Computed values

| Compound | Symmetry | System | Theory | Remark | Result |
|---|---|---|---|---|---|
| orthorhombic Ba2SrO3 | #71 | Cr_Sr | r²SCAN with HSE06 band edges | - | trap level Et − Ev (+/0) 2.87 eV; trap depth Ec − Et (+/0) 0.67 eV; trap level Et − Ev (0/-) 3.25 eV; trap depth Ec − Et (0/-) 0.29 eV |
| Cu3Au-type PtNi3 | - | +1.5% biaxial strain in the (001) plane | PET-OMat-S (machine-learned potential) | without LO-TO splitting | highest phonon wavenumber at q = 0 (without LO–TO splitting) 251 cm^-1 |
| rhombohedral SrIrZnSn | #160 | (11-20) slab, 4.4 Å film | HSE06 hybrid DFT | - | calculated Eg 0.00 eV |
| monoclinic Ag2SiS3 | #14 | - | GW (G0W0@r²SCAN) | - | calculated Eg 2.63 eV |
| orthorhombic Sr3O2(AsO4) | #36 | - | r2SCAN meta-GGA | - | E above hull 83 meV/atom; cohesive energy per atom 5.00 eV per atom; density ρ 4.32 g/cm³ |
| monoclinic ZnMnIn4S8 | #8 | at 300 K | r²SCAN+rVV10 | - | median mean free path of heat carriers 47 nm; median vg of heat-carrying phonons 2.2 km s⁻¹; median τph (heat carriers) 22 ps |
| orthorhombic MnPd3O6 | #65 | - | r²SCAN+U | - | net magnetic moment μ 0.00 μB/atom |
| InB3Sb2As2 | Amm2 | -3% biaxial strain in the (001) plane | TM | doubtful: it relaxed to a cell whose proportions differ from the given one's by over 8% | cell volume per atom 18.0 A^3/atom |
| hexagonal BN(0001)/ZrCl2(0001) interface, fit 2 | - | - | r²SCAN+rVV10 | - | separation work 0.311 J m⁻²; minimum interfacial distance 3.30 Å; interface dipole -0.0555 eV |
| monoclinic Hf6N5 | #12 | (10-1) slab, Hf6N5-terminated, with Hf6N5 beneath | r2SCAN meta-GGA | - | mean in-plane tensile surface stress 4.3 N/m |
| RhSi3P3 | P21 | - | r2SCAN meta-GGA | - | minimum silicon–phosphorus bond distance d_min 2.24 Å; minimum rhodium–silicon bond distance d_min 2.29 Å |
| tetragonal MgIr2Ga | #123 | - | r2SCAN meta-GGA | - | minimum iridium–gallium bond distance d_min 2.63 Å; minimum magnesium–iridium bond distance d_min 2.63 Å |
| monoclinic RbBiMnSe3 | #11 | - | r²SCAN+rVV10 | - | per-atom electron population of the occupied Rb(4p) states 6.0; occupied Rb 4p band center relative to the valence band maximum -10.66 eV; per-atom electron population of the occupied Bi(6s) states 2.0; occupied Bi 6s band center relative to the valence band maximum -9.97 eV; per-atom electron population of the occupied Bi(6p) states 2.3; per-atom electron population of the occupied Mn(3d) states 5.4 |
| BaSi2-type BaGe2 | - | (100) slab, Ba-terminated, with Ge beneath | r2SCAN meta-GGA | - | mean in-plane tensile surface stress 0.5 N/m |
| monoclinic Ba2Ta6O15(TeO3)2 | #12 | (111) slab, O-terminated, with O, Te, O, Ba and O beneath, from the bulk band edges | HSE06 hybrid DFT | - | surface ionization potential 8.19 eV |
| orthorhombic LaCuO3 | #40 | - | r2SCAN meta-GGA | - | second-order elastic constant C44 59.5 GPa; second-order elastic constant C55 36.9 GPa; second-order elastic constant C66 58.1 GPa |
| tetragonal La2Ni4ZnSn3 | #115 | 119Sn Mössbauer spectrum | r2SCAN meta-GGA | - | ⟨δ⟩ relative to CaSnO3 or SnO2 1.70 mm/s |
| monoclinic NdSmCl3 | #12 | - | r²SCAN+rVV10 | - | enthalpy of formation -2.24 eV per atom |
| amorphous Si33.33O66.67 | - | C_Si, mean over sites | HSE06 hybrid DFT | this method missed its lab check; a learned potential made the glass; HSE06 spreads holes too much in silica; often inside a band | Et − EV, vertical transition -1 → -2 9.06 eV; vertical CTL (-1 → -2) depth from the CBM -1.56 eV |
| tetragonal TaOBr3 | #136 | Zr_Ta | r²SCAN+rVV10, against HSE06's band edges | - | dopant acceptor level above the VBM 0.78 eV; deepest defect level measured from the nearest band edge 0.78 eV |
| Ba2SiSe4 | P21/m | - | r²SCAN+rVV10 | - | cell volume per atom 30.0 A^3/atom |
| MgSc2SnO6 | - | (10-10) thin film, about 9 Å thick (on the ordered crystal's own axes), with In for the outermost Sc | HISS | - | calculated smallest valence-to-conduction band gap at the same k-point 2.820 eV |
| orthorhombic Pd2Pt3Zn | #70 | - | r2SCAN meta-GGA | - | enthalpy of formation -0.27 eV per atom |
| hexagonal Sc3Ru3SiSb2 | #189 | - | r2SCAN meta-GGA | - | imaginary part of the interband dielectric function at 3 eV 21; imaginary part of the interband dielectric function at 5 eV 6.7 |
| LaNiRhSb2 | P4/nmm | - | r2SCAN meta-GGA | - | bulk modulus B 111 GPa |
| monoclinic Y3Pd7P4 | #12 | - | r2SCAN meta-GGA | - | per-atom electron population of the occupied Y(4d) states 2.1; EF-referenced center of mass of the occupied Y 4d partial DOS -3.08 eV; per-atom electron population of the occupied Pd(4d) states 9.2; EF-referenced center of mass of the occupied Pd 4d partial DOS -3.47 eV; per-atom electron population of the occupied P(3p) states 3.8; EF-referenced center of mass of the occupied P 3p partial DOS -4.16 eV |
| Ti2MoPt | P4/mmm | - | r2SCAN meta-GGA | - | resistivity–mean free path product along the worst axis 14.5 ×10⁻¹⁶ Ω m² |
| tetragonal TiRhPdAl | #119 | - | r2SCAN meta-GGA | - | modulus of rigidity (G) 71.8 GPa; E 192 GPa; ν 0.34; density ρ 8.18 g/cm³; modulus of hydrostatic compression 194 GPa; universal anisotropic index 1.3 |
| 4H-AlN | #186 | - | r2SCAN meta-GGA | - | vibrational free energy at 50 K 99 meV/atom; vibrational free energy at 100 K 99 meV/atom; vibrational free energy at 200 K 96 meV/atom; vibrational free energy at 298 K 88 meV/atom; vibrational free energy at 600 K 36 meV/atom; vibrational free energy at 1000 K -84 meV/atom |
| tetragonal ScGeO | #129 | - | DFT (PBEsol) | - | enthalpy of formation -2.17 eV per atom |
| hexagonal SmCo3B2 | #191 | - | r2SCAN meta-GGA | - | CIELAB lightness 78; CIE a* -2; CIELAB yellow-blue coordinate b* 6; chroma in the CIE L*a*b* colour space 7 |
| Co2B | I4/mcm | dilute Sn solute | r2SCAN meta-GGA | it replaces Co; with a chemical potential of 0.0 eV for the replaced atom | solution energy E_sol (elemental solute reference) 2.60 eV |